DFT results

Formula; Space group; Case; Functional; Remark; Result; measured
Rh2CuZn; P4/mmm; -; r2SCAN meta-GGA; -; "average Bader volume per Rh atom 15.7 Å^3; average Bader volume per Cu atom 10.6 Å^3; average Bader volume per Zn atom 10.2 Å^3"; -
Cd2(SeO3)(SeO4); Cm; (201) surface; r2SCAN meta-GGA; may be polar; surface formation energy 0.80 J m⁻²; -
BaNiInO4; P3; -; r²SCAN+U; the magnetic order is undecided; "maximum local magnetic moment 1.53 μB; Js 0.13 T; abs((N_↑ − N_↓)/(N_↑ + N_↓)) at EF 100 %; magnetic energy difference ΔE = E_other − EFM (lowest-energy other order) 1 meV per magnetic atom"; -
Cu3W; Pmmn; in the TiCu3 lattice; WC; -; density of electronic states g(E) within roughly 0.4 eV on either side of the Fermi level 0.750 states/eV per atom; -
RuFeMn4Ti6; I4/mmm; -; r2SCAN meta-GGA; doubtful; "density of electronic states g(E) within roughly 0.4 eV on either side of the Fermi level 0.716 states/eV per atom; spin polarization around the Fermi energy -55.02 %; Voigt–Reuss–Hill shear modulus 80.86 GPa; Hill Young's modulus EH 187.6 GPa; highest phonon frequency at q = 0 for the cell used in the calculation 303.8 cm-1; largest on-site spin moment 2.054 μB"; -
alpha-quartz GeO2; -; -; r2SCAN meta-GGA; -; "energy above the ground-state hull 58 meV atom⁻¹; cohesive energy 4.95 eV per atom; mass per unit volume 4.26 g/cm3"; cohesive energy = 4.9094 eV per atom (hexagonal, 0 K), density = 4.2797 g/cm³ (quartz form, X-ray)
Sn3CuLa; Cmmm; -; r2SCAN meta-GGA; -; "occupation n_5d per La atom 2.3; lanthanum 5d band centre (filled states only, Fermi level at zero) -2.47 eV; occupation n_4f per La atom 0.2; lanthanum 4f band centre (filled states only, Fermi level at zero) -1.60 eV; occupation n_3d per Cu atom 9.7; copper 3d band centre (filled states only, Fermi level at zero) -3.93 eV"; -
AuLaCaSi3; Fmmm; -; r2SCAN meta-GGA; -; "occupation n_5d per La atom 2.3; lanthanum 5d band centre (filled states only, Fermi level at zero) -2.47 eV; occupation n_4f per La atom 0.1; lanthanum 4f band centre (filled states only, Fermi level at zero) -2.41 eV; occupation n_5d per Au atom 9.5; gold 5d band centre (filled states only, Fermi level at zero) -5.75 eV"; -
YTa2Ga2; I4/mmm; -; r2SCAN meta-GGA; -; "λ at the reflectance dip 590 nm; dip reflectance 40 %"; -
Al2PdCuTa2; C2/m; -; HSE06 hybrid DFT; -; lowest Γ-point phonon frequency excluding acoustic modes (imaginary reported as negative) 76.37 cm-1; -
Sr2RhCuAl4; Amm2; -; r2SCAN meta-GGA; -; "real relative permittivity (n² − k²) at 633 nm -5.5; imaginary part of the relative permittivity at 633 nm 9.5"; -
ZrRu6P4; P-6m2; neutral P vacancy (6-fold site), 33-atom cell; r²SCAN+SOC; -; density of electronic states g(E) within roughly 0.4 eV on either side of the Fermi level 0.463 states/eV per atom; -
hexagonal graphite (C); -; -; r²SCAN+rVV10; -; "percent expansion of the a axis for 1% volume expansion 0.03; Δc/c (%) per 1% ΔV/V 0.94"; -
Au2BaGeTe2S2; C2; -; r²SCAN+rVV10 shifted to the HSE06 gap; -; "refractive index for 589 nm light polarised parallel to the b-axis 3.14; refractive index (589 nm, 62° from c) 3.29; refractive index at 589 nm for light polarized at 24° to a 3.56"; -
CsH3P2O7·H2O; P-1; -; r2SCAN meta-GGA; -; "average Bader volume per Cs atom 36.6 Å^3; average Bader volume per H atom 1.6 Å^3; average Bader volume per P atom 2.9 Å^3; average Bader volume per O atom 17.8 Å^3"; -
Ga2SrBa2As4; C2/m; electron transport; r²SCAN + spin-orbit coupling; The undoped crystal's own electrons and holes change the coefficient by 10 μV/K or more up to 10¹⁸ per cm³ at 300 K, up to 10¹⁹ at 600 K and up to 10²⁰ at 900 K, and the second set's often at heavier doping and lower temperature too. Those values hang on the gap, and on giving electrons and holes the same relaxation time. r2SCAN usually makes a gap too narrow. HSE06 gives these bands a gap of 0.44 eV; "peak τ-scaled power factor σS²/τ at 300 K 10 ×10¹⁰ W/(m K² s); peak τ-scaled power factor σS²/τ at 600 K 24 ×10¹⁰ W/(m K² s); peak τ-scaled power factor σS²/τ at 900 K 31 ×10¹⁰ W/(m K² s)"; -